Formula, Symmetry, Case, Method, Remark, Energy of formation [eV]
LiCa2RuO6, P21/c, "neutral Ca vacancy, 40-atom cell, from the pure elements", GGA-PBEsol, doubtful, 7.85
ZrNi4Ga, F-43m, "neutral Ga-on-Zr antisite, 24-atom cell, from the pure elements", OFR2, doubtful: it includes the strain energy of another functional's geometry, 1.80
SnPbS2, Pmmm, "neutral Sn-on-Pb antisite (site 1 of 2), 24-atom cell, from the pure elements", SCAN, -, 0.51
(VO)2(SeO3)3, P21/c, "neutral O vacancy, site 4e at 0.45 0.17 0.07, O-rich", r²SCAN, -, 2.10